Simulation summary

LaFeCoGe2 (lanthanum iron cobalt germanide) (I-4m2)
functional: r²SCAN
average Bader volume of La: 21.3 Å^3
average Bader volume of Fe: 13.8 Å^3
average Bader volume of Co: 14.4 Å^3
average Bader volume of Ge: 20.0 Å^3

Sr2MnZrO6 (Fm-3m), (311) surface, ending in 2 O (out of SrO3) over Zr, from the bulk band edges
functional: HSE
conduction band minimum below the vacuum level: 3.83 eV

K2Zr(IO3)6 (R-3)
functional: r²SCAN
modulus of rigidity: 21.4 GPa
tensile modulus: 50.8 GPa
Poisson's ratio ν: 0.19
D_calc: 4.65 g/cc
incompressibility K: 26.8 GPa
elastic anisotropy index Aᵁ: 0.76

ZnO (zinc oxide), complex formed by an O vacancy defect and H at an interstitial site (Vac_O–H_i)
functional: HSE
remark: the atom fills the vacancy
E_b (Fermi energy at mid-gap, isolated defects minus complex): 0.13 eV
E_b (Fermi energy at the conduction band edge, isolated defects minus complex): 0.85 eV
E_b (neutral pair from neutral constituents, isolated defects minus complex): 0.85 eV

N (P63/mmc), at a pressure of 0.5 GPa
functional: MACE-MPA-0+D3(BJ) (machine-learned potential)
frequency of the lowest Γ-point optical mode (negative values denote imaginary frequencies): -70.62 cm-1

Ti-Au compound Ti3Au (P4/mmm), biaxial ε_∥ = -1%, (001) plane
functional: BEEF-vdW
near-Fermi-level density of states (DOS, window half-width ≈ 0.2 eV): 1.061 states/eV per atom
mean carrier speed at the Fermi energy: 1.976 10⁵ m/s
energy difference ΔE with respect to the unstrained lattice: 1.026 meV per atom
avg. in-plane stress (+ = tension): -0.736 GPa

Ba-Ir-Sn compound BaIr3Sn2 (P6/mmm)
functional: r²SCAN
wavelength of the reflectance dip: 690 nm
R at the reflectance dip: 57 %

MgBi2O6 (P42/mnm), (001) surface, 14.7 Å film
functional: PET-OMat-S (machine-learned potential)
surface formation energy: 1.51 J/m2

AgScP2S6 (P-31c), n-type carriers
functional: HSE06 with spin–orbit coupling
S (600 K, doping 1e+18 cm⁻³): -766 uV/K
S (600 K, doping 1e+19 cm⁻³): -568 uV/K
S (600 K, doping 1e+20 cm⁻³): -369 uV/K
S (600 K, doping 1e+21 cm⁻³): -164 uV/K

PbI2 (lead iodide) (Cccm)
functional: HSE
calculated smallest direct gap: 2.40 eV
lab value: PbI2 (hexagonal, P-3m1): band gap 2.32 eV (298 K)

TaV3Se8 (tantalum vanadium selenide) (R-3m)
functional: r2SCAN+rVV10
total DOS at the Fermi energy calculated with SOC: 0.39 per eV per atom

La4Bi2SbTe (P2/m)
functional: r2SCAN+rVV10
average Bader volume of La: 24.9 Å^3
average Bader volume of Bi: 46.5 Å^3
average Bader volume of Sb: 45.6 Å^3
average Bader volume of Te: 44.2 Å^3